Computed values

AM05 gives half-Heusler TiPtGe (space group No. 216) a unit cell volume (Z = 4) of 208.1 Å³. PBEsol predicts that Bi2O3 (bismuth(III) oxide) (space group No. 117) has a cell volume (Z = 4) of 365.8 Å³. PET-MAD-S 1.6 (machine-learned potential) gives GaAl6N3As4 (space group R3m) a conventional cell volume (hexagonal axes, Z = 3) of 720.5 Å³. r2SCAN predicts that bcc radium has a cell volume (2 atoms) of 145.3 Å³ and a volume per atom of 72.65 Å³. r2SCAN predicts that Fe2Al (space group No. 139) (remark: doubtful: it relaxed to a cell whose proportions differ from the given one's by over 8%) has a unit cell volume (Z = 2) of 74.41 Å³ and a volume per atom of 12.40 Å³. PBEsol gives ordered Cd0.25Zn0.75S (space group No. 8) a unit cell volume of 329.4 Å³ and a number of atoms in the cell of 16. r2SCAN+rVV10 predicts that RbAsTe2 (space group P1) has a unit cell volume of 298.5 Å³ and a number of atoms in the cell of 8. r2SCAN predicts that RbLi6NpO6 (space group No. 166) has a unit-cell volume (hexagonal axes, 42 atoms) of 464.1 Å³ and a volume per atom of 11.05 Å³. PET-OMAD-S (machine-learned potential) predicts that A15 trichromium silicide has a conventional cell volume (8 atoms) of 89.04 Å³. PBE gives AgCu2Sn (space group No. 123) a unit cell volume (Z = 1) of 65.04 Å³. r2SCAN predicts that Sr2MnReSi2 (space group No. 115) has a volume of the unit cell of 151.1 Å³ and a number of formula units Z of 1. PBE gives HfGe2N4 (space group No. 227) a cell volume V (Z = 8) of 639.5 Å³. r2SCAN+rVV10 predicts that NaAg3Cl6 (space group No. 65) has a unit-cell volume of 483.4 Å³ and a number of atoms in the cell of 20. r2SCAN gives PbMgSSe (space group No. 115) a cell volume (8 atoms) of 244.0 Å³ and a volume per atom of 30.50 Å³. r2SCAN predicts that Sr2PdAl3 (space group No. 8) has a volume of the unit cell of 301.9 Å³ and a number of atoms in the cell of 12. rev-vdW-DF2 predicts that WAsBr (space group No. 187) has a conventional cell volume (Z = 2) of 119.1 Å³.